Q: What does r²SCAN give for NaMg2(SeO3)2(OH) (Pnma)?
A: The highest LO frequency of the IR-active modes is 3804 1/cm.

Q: What does r²SCAN+U and HSE06 give for KMnCl3·2H2O (P-1)?
A: The highest LO frequency of the IR-active modes is 3581 1/cm.

Q: What does r²SCAN and r²SCAN+rVV10 give for SrMg5Bi4 (P-3m1)?
A: The highest LO frequency of the IR-active modes is 243 1/cm.

Task: estimate the r²SCAN result for SrMgH4 (Cmc21).
Answer: highest LO frequency of the IR-active modes 1444 1/cm